DFT results

Within DFT (r2SCAN), K1 O3 Ta1 (Fd-3m, #227) is found to have a unit-cell volume of 1184 Å³, a number of atoms in the cell of 80 and a volume per atom of 14.80 Å³.

Al3 Ga3 In2 N8 (P-4, #81) was studied in DFT (PBE), where its conventional cell volume equals 196.7 Å³ and its number of formula units Z equals 1.

Co7 Nb8 O48 Sc1 Sr16 (Fm-3m, #225) was studied in r2SCAN+U, where its unit cell volume (320 atoms) equals 3814 Å³ and its volume per atom equals 11.92 Å³.

pyrite-type CdS<sub>2</sub> was studied in r2SCAN+rVV10, where its volume of the unit cell (12 atoms) equals 251.6 Å³.

3C-SiC (F-43m, #216) was studied in DFT (PBEsol), where its unit cell volume (8 atoms) equals 83.26 Å³ and its volume per atom equals 10.41 Å³.

Within PET-OMat-S (machine-learned potential), HfBi2Sb (Cmc21) is found to have a volume of the conventional unit cell (16 atoms) of 435.2 Å³ and a volume per atom of 27.20 Å³.

Within hybrid DFT (HSE06), Al1 Cr1 F6 (R-3, #148) is found to have a conventional cell volume (hexagonal axes, 24 atoms) of 283.3 Å³.

Ba2 O6 Sr1 Zn3 (C2, #5) was studied in rigid-ion Morse (force field), where its unit cell volume equals 394.5 Å³ and its number of formula units Z equals 2.

Ca1 O4 Y2 (Fd-3m, #227) was studied in hybrid DFT (HSE06), where its unit cell volume (56 atoms) equals 881.6 Å³.

Within DFT (PBEsol), Ag1 Au1 Ca2 (P4/mmm, #123) is found to have a conventional cell volume (4 atoms) of 93.46 Å³ and a volume per atom of 23.37 Å³.

O5 Ta1 Ti1 Tl1 (Pnma, #62) was studied in HSE06+D3, where its unit-cell volume equals 470.1 Å³, its number of formula units Z equals 4 and its volume per atom equals 14.69 Å³.

Cs2Pb2Cl3Br3 (P4mm) was studied in PET-MAD-S 1.6 (machine-learned potential), where its volume of the unit cell equals 392.6 Å³ and its number of formula units Z equals 1.

Within DFT (r2SCAN), Cr1 Ge3 Ti4 (I4/mcm, #140) is found to have a cell volume (Z = 4) of 492.2 Å³ and a volume per atom of 15.38 Å³.

La1 Li1 S2 (R-3m, #166) was studied in PBEsol+D3, where its volume of the conventional unit cell (hexagonal axes, Z = 3) equals 262.2 Å³ and its volume per atom equals 21.85 Å³.

Fe8 Pd1 Pt1 (Cmmm, #65) was studied in PET-OMat-S (machine-learned potential), where its conventional cell volume (Z = 2) equals 253.7 Å³.

Within PBE+D3(BJ), S2 Te2 V1 W1 (P-6m2, #187) is found to have a cell volume V (Z = 1) of 120.5 Å³.

Ta3Ir6Cu2Au (Immm) was studied in GAM, where its unit-cell volume (Z = 2) equals 361.8 Å³.

Within DFT (PBEsol), ZrTi4N5 (Immm) is found to have a volume of the unit cell of 197.1 Å³ and a number of formula units Z of 2.

MoNb5N6 (P-62m) was studied in rMS-RPBEl, where its conventional cell volume (12 atoms) equals 126.4 Å³.

BaZnPF (P4/nmm) was studied in r2SCAN+rVV10, where its conventional cell volume equals 160.2 Å³, its number of atoms in the cell equals 8 and its volume per atom equals 20.03 Å³.

Within hybrid DFT (HSE06), As1 Ga3 In3 P5 (Pm, #6) is found to have a volume of the unit cell (24 atoms) of 589.9 Å³.

As1 Ba4 Br4 Cl1 (Immm, #71) was studied in PET-OMat-S (machine-learned potential), where its volume of the conventional unit cell (Z = 2) equals 815.9 Å³.

LaGaSe2 (Pm) was studied in DFT (r2SCAN), where its cell volume (Z = 1) equals 99.96 Å³.

Within PET-OMAD-S (machine-learned potential), Bi5 Ge1 Pt3 (P31m, #157) is found to have a cell volume V (Z = 1) of 219.5 Å³.